DFT results

rhombohedral Sr$_{14}$Sn$_3$As$_{12}$ (11$\bar{2}$0) [R3, no. 146], As-terminated, with Sr beneath, from the bulk band edges; HSE; surface ionisation energy 3.92 eV
gamma-In$_2$Se$_3$ (11$\bar{2}$0) [P6$_1$, no. 169], Se-terminated, with Se and In$_6$Se$_6$ beneath, from the bulk band edges; r2SCAN+rVV10; surface ionisation energy 6.15 eV
orthorhombic GaO (010) [Imm2, no. 44], terminated by a half-occupied layer of O, with Ga beneath, from the bulk band edges; HSE; surface ionisation energy 7.67 eV
monoclinic Sc$_2$Ti$_2$O$_7$ (010) [C2/m, no. 12], Sc-terminated, with 2 O beneath, from the bulk band edges; r²SCAN; surface ionisation energy 7.03 eV